DFT results

MgIn2SiO6 in R-3 | PBE0 | unit cell volume (hexagonal axes, 30 atoms): 305.7 Å³
Rb3GdSb2O6 in P-3m1 | r²SCAN | unit cell volume (Z = 1): 246.1 Å³
BaCd2Cl6 in P-31m | r²SCAN+rVV10 | unit-cell volume: 261.4 Å³ | number of formula units Z: 1
Na2MgZnSb2 in P-4m2 | PET-OMAD-S (machine-learned potential) | cell volume V: 156.1 Å³ | number of formula units Z: 1
LaCr2Si2C in P4/mmm | r²SCAN | volume of the conventional unit cell (6 atoms): 86.99 Å³ | volume per atom: 14.50 Å³
Sc8CN3S3 in R-3m | r²SCAN | unit-cell volume (hexagonal axes, Z = 3): 677.2 Å³
2H-WSSe | PET-OMat-S+D3(BJ) (machine-learned potential) | cell volume V: 112.3 Å³ | number of formula units Z: 2 | volume per atom: 18.71 Å³
Si2CSn in I-42d | GGA-PBEsol | unit cell volume (16 atoms): 267.0 Å³ | volume per atom: 16.69 Å³
InSbNAs in P3m1 | LDA | unit-cell volume (4 atoms): 87.26 Å³
FeCo2Ge2 in P-6m2 | r²SCAN | unit cell volume (Z = 1): 67.10 Å³
AgFe2GaTe4 in Fmm2 | GGA-PBEsol (remark: not the ground state) | cell volume (Z = 4): 884.0 Å³ | volume per atom: 27.62 Å³
YAu2As2 in P-3m1 | HISS+SOC | volume of the unit cell: 105.5 Å³ | number of atoms in the cell: 5
Lu2SiSe in R-3m | HISS | unit cell volume (hexagonal axes, Z = 3): 280.5 Å³
Li2SnGeSe4 in Cm | GGA-PBEsol | unit-cell volume (16 atoms): 373.5 Å³
KGaHg2 in F-43m | PET-MAD-S 1.6 (machine-learned potential) | volume of the unit cell: 417.6 Å³ | number of formula units Z: 4
Cu2Ag2SO in Cmm2 | MACE-MPA-0 (machine-learned potential) | volume of the conventional unit cell (Z = 2): 232.5 Å³ | volume per atom: 19.37 Å³